At the r2SCAN+rVV10 level, Ba3InB9O18 (#176) shows a shear modulus of elasticity of 36 GPa and a Young's modulus (Y) of 92 GPa.

At the r²SCAN level, MnNi6Al (#225) shows a shear modulus of elasticity of 98 GPa and a Young's modulus (Y) of 251 GPa.

According to r2SCAN+rVV10, ordered KW1.5Mo1.5Te3 (#11) has a shear modulus of elasticity of 23 GPa and a Young's modulus (Y) of 57 GPa.

At the GGA-PBE level, YPd2In (Fm-3m) shows a shear modulus of elasticity of 31.5 GPa and a Young's modulus (Y) of 86 GPa.

At the r²SCAN level, ScCoP (Pnma) shows a shear modulus of elasticity of 102.3 GPa and a Young's modulus (Y) of 252 GPa.

According to r²SCAN, CaBeSi (I41md) has a shear modulus of elasticity of 50 GPa and a Young's modulus (Y) of 121 GPa.

At the r²SCAN level, RhSn (#194) shows a shear modulus of elasticity of 47 GPa and a Young's modulus (Y) of 127 GPa.

According to r2SCAN+rVV10, TlB3O5 (#15) has a shear modulus of elasticity of 48 GPa and a Young's modulus (Y) of 120 GPa.

At the r²SCAN level, Ni2ZrSn (Fm-3m) shows a shear modulus of elasticity of 54 GPa and a Young's modulus (Y) of 146 GPa.

At the r²SCAN level, SrPb (#63) shows a shear modulus of elasticity of 19.2 GPa and a Young's modulus (Y) of 48 GPa.

According to r2SCAN+rVV10, PbMgF6 (#146) has a shear modulus of elasticity of 10 GPa and a Young's modulus (Y) of 27 GPa.

According to r²SCAN, CaFe2P2 (#139) has a shear modulus of elasticity of 40.2 GPa and a Young's modulus (Y) of 99 GPa.

According to r2SCAN+U, Li2NiO3 (#12) has a shear modulus of elasticity of 92 GPa and a Young's modulus (Y) of 224 GPa.

According to r²SCAN, NiBe4B (#160) has a shear modulus of elasticity of 177 GPa and a Young's modulus (Y) of 399 GPa.

According to GGA-PBE, Pt4Al (#87) has a shear modulus of elasticity of 42.6 GPa and a Young's modulus (Y) of 120 GPa.

At the r2SCAN+rVV10 level, η-UO3 shows a shear modulus of elasticity of 52 GPa and a Young's modulus (Y) of 131 GPa.

According to r²SCAN, LuCuGe (#194) (no spin) has a shear modulus of elasticity of 63 GPa and a Young's modulus (Y) of 156 GPa.

At the r²SCAN level, GdCuAl (#189) shows a shear modulus of elasticity of 49 GPa and a Young's modulus (Y) of 122 GPa.

At the r2SCAN+rVV10 level, EuPb (#123) shows a shear modulus of elasticity of 26 GPa and a Young's modulus (Y) of 65 GPa.

According to r²SCAN, Ni4BeSi (P4/mmm) has a shear modulus of elasticity of 117 GPa and a Young's modulus (Y) of 299 GPa.

According to GGA-PBE, Mo4PtB4 (P2221) has a shear modulus of elasticity of 148 GPa and a Young's modulus (Y) of 379 GPa.

According to GGA-PBE, Ti3NbSb2 (Immm) has a shear modulus of elasticity of 39 GPa and a Young's modulus (Y) of 106 GPa.

At the GGA-PBE level, Ni6Si2As (#189) shows a shear modulus of elasticity of 58.4 GPa and a Young's modulus (Y) of 158 GPa.

At the r2SCAN+rVV10 level, Rb3Te2S (#189) shows a shear modulus of elasticity of 7 GPa and a Young's modulus (Y) of 18 GPa.